{"compound": "BaPdZrS3", "space_group": "P21/m", "method": "HSE06 + SOC", "hole mass in the heaviest direction [m_e]": 4.7, "hole density of states mass [m_e]": 1.4, "effective density of valence states at 300 K [per cm³]": 4.3e+19}
{"compound": "CaCu3V4O12", "space_group": "R-3", "method": "HSE06", "hole mass in the heaviest direction [m_e]": 4.0, "hole density of states mass [m_e]": 5.4, "effective density of valence states at 300 K [per cm³]": 3.2e+20}